Compound & Symmetry & Method & Result \\
\hline
Zn & Fm-3m & PBE & cell volume V 61.06 Å³; number of atoms in the cell 4 \\
A15 Cr$_{3}$Ga & - & optB88-vdW & cell volume V 96.16 Å³; number of atoms in the cell 8; volume per atom 12.02 Å³ \\
rhombohedral Al2 Ga2 P3 Sb1 & #160 & mBEEF & cell volume V (hexagonal axes) 539.5 Å³; number of formula units Z 3; volume per atom 22.48 Å³ \\
tetragonal B2 C1 Ni2 U1 & #139 & r²SCAN & cell volume V (Z = 2) 129.1 Å³ \\
Ba2CaSb2 & P21/c & r²SCAN+rVV10 & cell volume V (Z = 4) 826.8 Å³ \\
cubic Mo3 N1 Pt1 & #221 & r²SCAN & cell volume V 67.90 Å³; number of formula units Z 1 \\
ZnWN2 & P63/mmc & r²SCANh & cell volume V 78.00 Å³; number of atoms in the cell 8 \\
monoclinic Br3 Sb1 Sr3 & #11 & r²SCAN & cell volume V (Z = 2) 535.2 Å³ \\
orthorhombic In3 Nd2 Zn2 & #63 & r²SCAN & cell volume V (28 atoms) 683.2 Å³ \\
triclinic Ge1 S4 Si1 & #1 & HSE06 & cell volume V 563.9 Å³; number of formula units Z 4 \\
orthorhombic Ag1 Al3 As2 Te2 & #42 & r²SCAN & cell volume V (32 atoms) 848.6 Å³; volume per atom 26.52 Å³ \\
chalcopyrite CdGeAs2 & I-42d & HSE06 & cell volume V (16 atoms) 405.0 Å³; volume per atom 25.31 Å³ \\
tetragonal Mo1 Ru1 & #123 & PBE & cell volume V (2 atoms) 29.56 Å³; volume per atom 14.78 Å³ \\
tetragonal Au1 Fe1 Mn1 Pd1 & #119 & PET-OMat-S (machine-learned potential) & cell volume V (8 atoms) 118.0 Å³ \\
hexagonal Cu1 Ru5 & #187 & r²SCAN & cell volume V (6 atoms) 79.89 Å³; volume per atom 13.31 Å³ \\
tetragonal Al1 Lu4 Mg3 & #123 & PET-OMat-S (machine-learned potential) & cell volume V (8 atoms) 198.2 Å³; volume per atom 24.77 Å³ \\